First-principles data

With rVV10+U, we obtain for the F_O defect in rhombohedral hexalithium uranate (space group #166) (substitution level 1/24) a total magnetic moment per cell of 1 μ_B and a maximum site-projected spin moment of 0.830 μ_B.
With WC, we obtain for N substituting for C (site 6 of 7) in Ti2Si5C7 (space group R3m) (14.3% N) (remark: doubtful) a total magnetic moment per cell of 0.000 μ_B and a maximum site-projected spin moment of 0.000 μ_B.
Calculations on a neutral Br vacancy in Rb2CdCl2Br2 (space group I4/mmm) (35-atom cell) with DD-r2SCANH (remark: doubtful) yield a total magnetic moment per cell of 1 μ_B.
Calculations on the v_N[0] defect (site 4 of 7) in trigonal In2Ga6N7As (space group #156) (periodic cell with 48 atoms) with SCAN0 (remark: doubtful) yield a total magnetic moment per cell of 0.500 μ_B and a maximum site-projected spin moment of 0.058 μ_B.